Simulation summary

Ca4FeNi2C5 (C2/m), -3% biaxial strain in the (001) plane; PBEsol+DMFT (remark: not the ground state); electronic heat capacity coefficient γ 28.61 mJ/(mol K²)
ScNbMoGa (P4mm, tetragonal), biaxial ε∥ = -0.5%, (110) plane; PBEsol+DMFT; electronic heat capacity coefficient γ 6.956 mJ/(mol K²)
NaPu3S4 (Cmmm, orthorhombic); r²SCAN; energy above hull 3 meV/atom; cohesive energy 4.88 eV/atom; states at Fermi level 0.60 per eV per atom; unenhanced Sommerfeld coefficient 11.28 mJ/(mol K²); density 7.90 g/cm³; formation energy with spin-orbit coupling -2.011 eV/atom
Ti3VGa2N2 (P3m1); r²SCAN; energy above hull 24 meV/atom; cohesive energy 5.46 eV/atom; states at Fermi level 0.38 per eV per atom; unenhanced Sommerfeld coefficient 7.20 mJ/(mol K²); density 5.97 g/cm³
YFeGe (P4/nmm, tetragonal); PBEsol+DMFT; electronic heat capacity coefficient γ 10.023 mJ/(mol K²)
Ta14NbIr (Cmmm, orthorhombic); r²SCAN; energy above hull 16 meV/atom; cohesive energy 7.94 eV/atom; states at Fermi level 0.98 per eV per atom; unenhanced Sommerfeld coefficient 37.0 mJ/(mol K²); density 16.54 g/cm³; formation energy with spin-orbit coupling -0.132 eV/atom
CaZn10Ga2 (Fmmm, orthorhombic); r²SCAN; energy above hull 80 meV/atom; cohesive energy 1.85 eV/atom; states at Fermi level 0.22 per eV per atom; unenhanced Sommerfeld coefficient 6.9 mJ/(mol K²); density 6.74 g/cm³
Fe2TlS2 (I4/mmm, tetragonal); PBEsol+DMFT; electronic heat capacity coefficient γ 4.605 mJ/(mol K²)
Ni2AuInSb(11-20) surface (P3m1, trigonal), 6.3 Å thick film; PBEsol+DMFT; electronic heat capacity coefficient γ 11.380 mJ/(mol K²)
Ca2Cu4InSn3 (P-4m2); r²SCAN; energy above hull 28 meV/atom; cohesive energy 3.51 eV/atom; states at Fermi level 0.37 per eV per atom; unenhanced Sommerfeld coefficient 8.7 mJ/(mol K²); density 6.42 g/cm³; formation energy with spin-orbit coupling -0.315 eV/atom
amorphous Ni54Si27Zr19; r²SCAN (remark: a learned potential made the glass); vibrational entropy at 300 K 3.48 k_B per atom; zero-point energy 39.9 meV/atom
Y4ScIr5 (P4/mmm, tetragonal); r²SCAN; energy above hull 18 meV/atom; cohesive energy 6.51 eV/atom; states at Fermi level 0.29 per eV per atom; unenhanced Sommerfeld coefficient 6.7 mJ/(mol K²); density 11.76 g/cm³; formation energy with spin-orbit coupling -0.871 eV/atom
Zr6AgSb2 (P-62m); r²SCAN; energy above hull 36 meV/atom; cohesive energy 5.17 eV/atom; states at Fermi level 0.75 per eV per atom; unenhanced Sommerfeld coefficient 15.93 mJ/(mol K²); density 7.42 g/cm³; formation energy with spin-orbit coupling -0.498 eV/atom
Z-phase TaCrN (P4/nmm, tetragonal), biaxial ε∥ = +0.75%, (001) plane; PBEsol+DMFT; electronic heat capacity coefficient γ 2.793 mJ/(mol K²)
SrIrPdGe2 (P4/nmm, tetragonal); r²SCAN; energy above hull 38 meV/atom; cohesive energy 4.84 eV/atom; states at Fermi level 0.54 per eV per atom; unenhanced Sommerfeld coefficient 6.30 mJ/(mol K²); density 9.13 g/cm³; formation energy with spin-orbit coupling -0.681 eV/atom
SrIrGa2 (Pmmn); r²SCAN; energy above hull 46 meV/atom; cohesive energy 4.25 eV/atom; states at Fermi level 0.48 per eV per atom; unenhanced Sommerfeld coefficient 4.52 mJ/(mol K²); density 8.02 g/cm³; formation energy with spin-orbit coupling -0.596 eV/atom
NbMoAl6(010) surface (C2/m, monoclinic), 3.9 Å thick film; PBEsol+DMFT; electronic heat capacity coefficient γ 24.656 mJ/(mol K²)
RhPdSn6 (C2/m, monoclinic); r²SCAN; energy above hull 84 meV/atom; cohesive energy 3.83 eV/atom; states at Fermi level 0.27 per eV per atom; unenhanced Sommerfeld coefficient 5.20 mJ/(mol K²); density 7.98 g/cm³; formation energy with spin-orbit coupling -0.189 eV/atom
ScCoAs (P-62m); r²SCAN; energy above hull 123 meV/atom; cohesive energy 4.81 eV/atom; states at Fermi level 0.16 per eV per atom; unenhanced Sommerfeld coefficient 1.14 mJ/(mol K²); density 6.55 g/cm³
Fe2Rh3Cu (P4/mmm, tetragonal); r²SCAN; energy above hull 8 meV/atom; cohesive energy 5.10 eV/atom; states at Fermi level 0.40 per eV per atom; unenhanced Sommerfeld coefficient 5.64 mJ/(mol K²); density 10.16 g/cm³
BiInS2 (R-3m, rhombohedral); r²SCAN+rVV10; energy above hull 30 meV/atom; cohesive energy 3.39 eV/atom; states at Fermi level 0.13 per eV per atom; unenhanced Sommerfeld coefficient 1.24 mJ/(mol K²); density 6.35 g/cm³; formation energy with spin-orbit coupling -0.536 eV/atom
amorphous Sn71Mg29 oxide; r²SCAN+rVV10 (remark: a learned potential made the glass); vibrational entropy at 300 K 2.26 k_B per atom; zero-point energy 69.5 meV/atom
YMg2Pd9 (R-3m, rhombohedral); r²SCAN; energy above hull 141 meV/atom; cohesive energy 4.17 eV/atom; states at Fermi level 0.75 per eV per atom; unenhanced Sommerfeld coefficient 21.1 mJ/(mol K²); density 8.79 g/cm³
Zn3Mo2O9 (P21/m, monoclinic); r²SCAN; vibrational entropy (50 K) 34 J/(mol K); vibrational entropy (100 K) 102 J/(mol K); vibrational entropy (200 K) 230 J/(mol K); vibrational entropy (298 K) 328 J/(mol K); vibrational entropy (600 K) 535 J/(mol K); vibrational entropy (1000 K) 703 J/(mol K)